First-principles data

* monoclinic Bi6ZnP2O14F2 (C2/c, no. 15): r2SCAN conventional cell volume (Z = 4) 1483 Å³
* Ga3Al (Cm): r2SCAN volume of the unit cell 154.4 Å³, number of formula units Z 2, volume per atom 19.30 Å³
* orthorhombic Co6Ga5Al (Cmmm, no. 65): PBEsol volume of the conventional unit cell (24 atoms) 273.9 Å³, volume per atom 11.41 Å³
* hexagonal Ra4ZrTi2SnO12 (P6_3mc, no. 186): HSE06 cell volume (Z = 2) 576.4 Å³
* tetragonal La2Cu3AgGe4 (P-4m2, no. 115): r2SCAN unit cell volume (Z = 1) 188.3 Å³
* cubic Li2InSn (Fm-3m, no. 225): AM05 unit cell volume 307.6 Å³, number of formula units Z 4
* Ru2As3Bi (Pm): PBEsol cell volume V 109.8 Å³, number of atoms in the cell 6
* orthorhombic NaGe3P3 (Pmc2_1, no. 26): r2SCAN+D3 unit-cell volume (Z = 2) 309.1 Å³